Simulation summary

In2SbBi [P-4m2, No. 115]; r2SCAN meta-GGA (remark: without LO-TO splitting); highest phonon wavenumber at q = 0 (without LO–TO splitting): 166 cm^-1
Ba2FeBiO6 [Fm-3m, No. 225]; MACE-MPA-0 (machine-learned potential) (remark: not the ground state; without LO-TO splitting); highest phonon wavenumber at q = 0 (without LO–TO splitting): 613 cm^-1